Computed values

| crystal | symmetry | theory | result |
|---|---|---|---|
| Rb3Zr2I7 | #38 | r²SCAN+rVV10 | unit-cell volume 3061 Å³; number of formula units Z 6 |
| TiIrZnAl | F-43m | DFT (r2SCAN) | unit-cell volume 229.0 Å³; number of formula units Z 4 |
| antiperovskite Lu3AlC | #221 | SevenNet-l3i5 (machine-learned potential) | unit-cell volume (Z = 1) 107.1 Å³; volume per atom 21.42 Å³ |
| GaBNSb | #160 | PET-OMat-S (machine-learned potential) | unit-cell volume (hexagonal axes, 12 atoms) 186.8 Å³ |
| Mg2HgZnS4 | P3m1 | hybrid DFT (HSE06) | unit-cell volume 182.1 Å³; number of atoms in the cell 8; volume per atom 22.76 Å³ |
| rock salt LiCl | - | r²SCAN0 | unit-cell volume (8 atoms) 132.4 Å³; volume per atom 16.55 Å³ |
| SrOs2Si2 | #139 | DFT (r2SCAN) | unit-cell volume 182.2 Å³; number of atoms in the cell 10 |
| SrCu2O2 | #141 | r²SCAN+U | unit-cell volume (Z = 4) 290.4 Å³; volume per atom 14.52 Å³ |
| CsLaSi2O6 | #123 | SevenNet-0 (machine-learned potential) | unit-cell volume 109.1 Å³; number of formula units Z 1 |
| Pt5SnP | P4/mmm | DFT (r2SCAN) | unit-cell volume 111.2 Å³; number of formula units Z 1 |
| CoZn | #194 | PET-OMat-S (machine-learned potential) | unit-cell volume 49.01 Å³; number of formula units Z 2; volume per atom 12.25 Å³ |
| BaAgSn3 | I4mm | PET-OMat-S (machine-learned potential) | unit-cell volume (10 atoms) 298.3 Å³; volume per atom 29.83 Å³ |
| Cs3RbFeO3 | P-1 | PBE+U | unit-cell volume 433.9 Å³; number of atoms in the cell 16; volume per atom 27.12 Å³ |
| Zr2Nb2C3 | C2/m | PET-OMAD-S (machine-learned potential) | unit-cell volume 189.0 Å³; number of formula units Z 2; volume per atom 13.50 Å³ |
| Si4Ge3C | P-43m | DFT-PBEsol | unit-cell volume 144.6 Å³; number of atoms in the cell 8 |
| Ag3Cd2HgP3S12 | #5 | DFT (r2SCAN) | unit-cell volume 1027 Å³; number of formula units Z 2; volume per atom 24.46 Å³ |
| ScAl2Te4 | #166 | DFT-PBEsol | unit-cell volume (hexagonal axes, Z = 3) 632.5 Å³; volume per atom 30.12 Å³ |
| La3Y3Zn3Mg2Al | #44 | MACE-MPA-0 (machine-learned potential) | unit-cell volume (24 atoms) 632.9 Å³ |
| Sr4CoFeGa2As2O6 | P-4m2 | DFT (r2SCAN) | unit-cell volume (Z = 1) 244.5 Å³ |
| LaCrO3 | Pm-3m | r²SCAN+U | unit-cell volume (Z = 1) 58.20 Å³ |
| TiWCN | #160 | DFT-PBEsol | unit-cell volume (hexagonal axes) 118.8 Å³; number of atoms in the cell 12 |
| BiAsO3 | P2/c | r²SCANh | unit-cell volume (Z = 4) 352.4 Å³ |
| rock salt ZnTe | - | PET-OMat-S (machine-learned potential) | unit-cell volume (8 atoms) 193.5 Å³; volume per atom 24.18 Å³ |
| Cu7Ag | P-6m2 | DFT-PBEsol | unit-cell volume (8 atoms) 96.75 Å³ |